Computed values

## Eu1 K1 Na1 O5 Ta1 (P4/nmm)
HSE06 hybrid DFT results
theoretical energy band gap: 3.52 eV

## strontium niobium oxide (SrNbO3) (I4/mcm)
r2SCAN meta-GGA results
ρλ along the worst axis: 14.9 ×10⁻¹⁶ Ω m²

## Br2 Cl4 Rb2 Re1 (I4/mmm)
r2SCAN+rVV10 results
formation energy: -1.52 eV/atom

## zinc cobalt oxide (ZnCoO3) (P-1)
r2SCAN with spin–orbit coupling results
MAE/V: 0.52 MJ/m³
E_MCA: 0.15 meV per magnetic atom